Within DFT (r2SCAN), NiPd2Sn4 in R-3m is found to have a distance to the convex hull of 34 meV per atom, a cohesive energy (E_coh) of 4.01 eV/atom, a DOS(EF) of 0.34 per eV per atom, a band value of the electronic specific heat coefficient of 5.53 mJ/(mol K²), a density ρ of 8.76 g/cc and a formation energy with SOC of -0.309 eV/atom.
Within DFT (r2SCAN), NbVMo2 in P4/mmm is found to have a distance to the convex hull of 32 meV per atom, a cohesive energy (E_coh) of 5.69 eV/atom, a DOS(EF) of 0.60 per eV per atom, a band value of the electronic specific heat coefficient of 5.64 mJ/(mol K²) and a density ρ of 8.99 g/cc.